Computed values

Calculations on InHf3N2 in P63/mmc with DFT-r2SCAN yield an ε_2 at 3 eV excluding the intraband (Drude) term of 13 and an ε_2 at 5 eV excluding the intraband (Drude) term of 6.1.
With DFT-r2SCAN, we obtain for Ni5SiB in P4/mmm an ε_2 at 0.5 eV excluding the intraband (Drude) term of 56, an ε_2 at 0.75 eV excluding the intraband (Drude) term of 47, an ε_2 at 1 eV excluding the intraband (Drude) term of 37, an ε_2 at 1.25 eV excluding the intraband (Drude) term of 42, an ε_2 at 1.5 eV excluding the intraband (Drude) term of 37 and an ε_2 at 2 eV excluding the intraband (Drude) term of 24.
With DFT-r2SCAN, we obtain for AgZn2In2 in P4/mbm an ε_2 at 0.5 eV excluding the intraband (Drude) term of 101, an ε_2 at 0.75 eV excluding the intraband (Drude) term of 74, an ε_2 at 1 eV excluding the intraband (Drude) term of 61, an ε_2 at 1.25 eV excluding the intraband (Drude) term of 45, an ε_2 at 1.5 eV excluding the intraband (Drude) term of 35 and an ε_2 at 2 eV excluding the intraband (Drude) term of 18.
Calculations on rhombohedral AgPdSe2 in R-3m, rhombohedral with DFT-r2SCAN yield an ε_2 at 3 eV excluding the intraband (Drude) term of 3.0 and an ε_2 at 5 eV excluding the intraband (Drude) term of 5.7.
Calculations on hexagonal AsNi2S2 in P6_3/mmc, hexagonal with r2SCAN+rVV10 yield an ε_2 at 3 eV excluding the intraband (Drude) term of 14 and an ε_2 at 5 eV excluding the intraband (Drude) term of 4.9.
Calculations on trigonal Mo2S2Se2Te2W in P3m1, trigonal with r2SCAN+rVV10 yield an ε_2 at 0.5 eV excluding the intraband (Drude) term of 0.02, an ε_2 at 0.75 eV excluding the intraband (Drude) term of 0.01, an ε_2 at 1 eV excluding the intraband (Drude) term of 0.08, an ε_2 at 1.25 eV excluding the intraband (Drude) term of 3.6, an ε_2 at 1.5 eV excluding the intraband (Drude) term of 6.2 and an ε_2 at 2 eV excluding the intraband (Drude) term of 8.6.
With DFT-r2SCAN, we obtain for orthorhombic La3Ni4 in Immm, orthorhombic an ε_2 at 0.5 eV excluding the intraband (Drude) term of 70, an ε_2 at 0.75 eV excluding the intraband (Drude) term of 36, an ε_2 at 1 eV excluding the intraband (Drude) term of 28, an ε_2 at 1.25 eV excluding the intraband (Drude) term of 28, an ε_2 at 1.5 eV excluding the intraband (Drude) term of 32 and an ε_2 at 2 eV excluding the intraband (Drude) term of 25.
With DFT-r2SCAN, we obtain for Ca2Pd5Au4 in Fmmm an ε_2 at 0.5 eV excluding the intraband (Drude) term of 42, an ε_2 at 0.75 eV excluding the intraband (Drude) term of 35, an ε_2 at 1 eV excluding the intraband (Drude) term of 30, an ε_2 at 1.25 eV excluding the intraband (Drude) term of 25, an ε_2 at 1.5 eV excluding the intraband (Drude) term of 22 and an ε_2 at 2 eV excluding the intraband (Drude) term of 15.